First-principles data

Task: estimate the HSE06 result for Sr3CoFe2O9 [C2/m].
Answer: calculated VBM–CBM gap 0.00 eV

Task: estimate the r²SCAN result for intermetallic Sc₂Rh₃Ir₃ [#47].
Answer: plasma frequency 5.30 eV, root-mean-square Fermi velocity 4.02 ×10⁵ m/s, product of resistivity and mean free path 8.07 ×10⁻¹⁶ Ω m², minimum plasma frequency 5.07 eV, ħω_p (max) 5.52 eV and product of bulk resistivity and mean free path (ρ_0λ) along the optimal axis 7.49 ×10⁻¹⁶ Ω m²

Q: What does r²SCAN give for CaMgGe₂O₆ [#15]?
A: The formation enthalpy is -2.46 eV/atom.

Task: estimate the r2SCAN+rVV10 result for magnesium beryllium selenide (MgBeSe₂) [#129].
Answer: formation enthalpy -0.89 eV/atom

Task: estimate the r2SCAN+rVV10 result for a P6̄m2 TaN(101̄0)/Fm3̄m Ir(110) junction.
Answer: work of separation 3.32 J m-2, shortest interfacial contact distance 2.02 angstrom and contact potential 0.33 eV

Task: estimate the r2SCAN+rVV10 result for a Fd3̄m YPt₂(111)/Pmmn Cu₃Sn(100) junction.
Answer: work of separation 2.91 J m-2, shortest interfacial contact distance 2.64 angstrom and contact potential -1.00 eV

Task: estimate the r2SCAN+rVV10 result for Cd₅GeBr₁₂ [#12].
Answer: mean atoms-in-molecules (AIM) basin volume for Cd 16.9 Å³, mean atoms-in-molecules (AIM) basin volume for Ge 17.5 Å³ and mean atoms-in-molecules (AIM) basin volume for Br 34.6 Å³

Task: estimate the r2SCAN, from the optical spectrum result for intermetallic Rh₂In₅ [#194].
Answer: plasma frequency of the Drude term 2.20 eV

Task: estimate the r²SCAN result for barium iron niobate (Ba₂FeNbO₆) [#225].
Answer: formation enthalpy -2.85 eV/atom

Task: estimate the r²SCAN result for pyrochlore calcium pyrotantalate (uniaxial strain ε = -3% along [111]).
Answer: lowest zone-centre optic mode frequency (negative when imaginary) 37.03 1/cm, orientationally averaged electronic relative permittivity ε_r,∞ 4.495, isotropically averaged refractive index n(λ → ∞) 2.120 and extraordinary minus ordinary refractive index -0.019

Task: estimate the r2SCAN+U result for a (001) slab of manganese selenite (MnSeO₃) [#62].
Answer: surface ionization potential (IP) 6.01 eV

Q: What does r2SCAN+rVV10 give for Y₄TeS₂ [#166]?
A: The volume-normalized absorption cross section of a small nanosphere in water (400–700 nm) is 27 μm²/μm³ and the volume-normalized absorption cross section of a small nanosphere in water (700–1350 nm) is 7.9 μm²/μm³.